LaSn2O6 (I-42m) by DFT (r2SCAN) -> volume of the unit cell 258.7 Å³, number of formula units Z 2
hexagonal YNi2Ge (P63/mmc, hexagonal) by DFT (r2SCAN) -> cell volume V (Z = 2) 129.5 Å³
rhombohedral CmIrH6 (R-3m, rhombohedral) by DFT (r2SCAN) -> volume of the unit cell (hexagonal axes, 24 atoms) 210.5 Å³, volume per atom 8.770 Å³
Rb2HgH4 (Fddd) by DFT (r2SCAN) -> cell volume V (Z = 8) 1229 Å³
Zn2In2O5 (P63/mmc) by DFT (PBE) -> conventional cell volume (Z = 2) 242.5 Å³, volume per atom 13.47 Å³
cubic HgTe (F-43m, cubic) by PBEsol+D3(BJ) -> volume of the unit cell (8 atoms) 266.6 Å³
cubic Lu2ZnS4 (Fd-3m, cubic) by r2SCAN+rVV10 -> volume of the conventional unit cell (Z = 8) 1239 Å³
monoclinic Pt3PdGeSi3 (Pm, monoclinic) by DFT (PBEsol) -> conventional cell volume (8 atoms) 121.0 Å³, volume per atom 15.12 Å³
tetragonal HfNiAl5 (P4/mmm, tetragonal) by r2SCAN-L -> conventional cell volume 110.8 Å³, number of formula units Z 1
cubic Cs2HgZnCl6 (Fm-3m, cubic) by r2SCAN+rVV10 -> unit cell volume 1075 Å³, number of formula units Z 4
Ca3ZnCd3 (Imm2) by PET-MAD-S 1.6 (machine-learned potential) -> volume of the unit cell 376.5 Å³, number of atoms in the cell 14
orthorhombic Ag2HfSiO5 (P212121, orthorhombic) by DFT (r2SCAN) -> volume of the unit cell 455.8 Å³, number of formula units Z 4
tetragonal TmAu2 (I4/mmm, tetragonal) by r2SCANh -> unit cell volume 119.3 Å³, number of atoms in the cell 6
KDyTe2 (R-3m) by r2SCAN+rVV10 -> unit cell volume (hexagonal axes) 417.0 Å³, number of atoms in the cell 12, volume per atom 34.75 Å³
K2Ti2O5 (C2/m) by hybrid DFT (HSE06) -> volume of the conventional unit cell (18 atoms) 281.8 Å³
tetragonal Cu32Hg15BeO64 (I-4, tetragonal) by r2SCAN+U -> unit cell volume 2444 Å³, number of atoms in the cell 224